Computed values

At the r²SCAN level, BaMg$_{2}$Al$_{2}$N$_{4}$ [Cm] shows a mean Bader charge on barium atoms of 1.36 e, a mean Bader charge on magnesium atoms of 1.68 e, a mean Bader charge on aluminum atoms of 2.45 e and a mean Bader charge on nitrogen atoms of -2.40 e.
According to r2SCAN+U, CeYbAl$_{2}$O$_{6}$ [Imm2] has a mean Bader charge on cerium atoms of 2.25 e, a mean Bader charge on ytterbium atoms of 2.02 e, a mean Bader charge on aluminum atoms of 2.60 e and a mean Bader charge on oxygen atoms of -1.58 e.
At the r2SCAN+rVV10 level, K$_{2}$NaLiTe$_{2}$ [Ibam] shows a mean Bader charge on potassium atoms of 0.78 e, a mean Bader charge on sodium atoms of 0.80 e, a mean Bader charge on lithium atoms of 0.88 e and a mean Bader charge on tellurium atoms of -1.62 e.
According to r²SCAN, Ti$_{3}$Ta$_{2}$Mo$_{3}$ [Immm] has a mean Bader charge on titanium atoms of 1.08 e, a mean Bader charge on tantalum atoms of -0.03 e and a mean Bader charge on molybdenum atoms of -1.07 e.